DFT results

Crystal  Symmetry  Theory  Result
1T-SnSe2  P-3m1  PBE+D3(BJ)  volume of the unit cell 76.39 Å³; number of atoms in the cell 3; volume per atom 25.46 Å³
AlB$_2$Be$_2$  I4/mmm, #139  DFT (r2SCAN)  volume of the unit cell (10 atoms) 82.00 Å³
Tl3HoAs2O6  P-3m1  DFT (r2SCAN)  volume of the unit cell 219.8 Å³; number of atoms in the cell 12
Au$_2$MgY  Fm$\bar{3}$m, #225  DFT (r2SCAN)  volume of the unit cell 328.2 Å³; number of formula units Z 4; volume per atom 20.51 Å³
LiNbO3-type ZnPbO3  R3c  r²SCAN+rVV10  volume of the unit cell (hexagonal axes, Z = 6) 362.4 Å³
MoBO3  R-3c  r²SCAN+U  volume of the unit cell (hexagonal axes) 304.8 Å³; number of atoms in the cell 30
TlInZrCl6  P-31c  r²SCAN+rVV10  volume of the unit cell 564.3 Å³; number of atoms in the cell 18; volume per atom 31.35 Å³
GaPdRuZn  F$\bar{4}$3m, #216  DFT (PBEsol)  volume of the unit cell 215.7 Å³; number of atoms in the cell 16
Fe$_2$Nb$_9$Ni$_2$Si  I4/mcm, #140  DFT (PBE)  volume of the unit cell (56 atoms) 882.0 Å³; volume per atom 15.75 Å³
CdHg$_2$MgTe$_4$  P3m1, #156  hybrid DFT (HSE06)  volume of the unit cell 279.8 Å³; number of formula units Z 1
Cd$_3$Te$_4$Zn  Amm2, #38  DFT (PBEsol)  volume of the unit cell 521.2 Å³; number of formula units Z 2
InGaAlP3  P3m1  PET-OMat-S (machine-learned potential)  volume of the unit cell 135.9 Å³; number of formula units Z 1
CuSScSe  C2/m, #12  hybrid DFT (HSE06)  volume of the unit cell 318.4 Å³; number of atoms in the cell 16; volume per atom 19.90 Å³
Ge$_3$SiSn$_2$  Cm, #8  DFT (r2SCAN)  volume of the unit cell 312.8 Å³; number of atoms in the cell 12
AlCoPtTi  F$\bar{4}$3m, #216  PET-OMat-S (machine-learned potential)  volume of the unit cell 226.2 Å³; number of formula units Z 4
FO$_5$V$_3$  Pmn2$_1$, #31  r²SCAN+U+rVV10  volume of the unit cell 182.5 Å³; number of formula units Z 2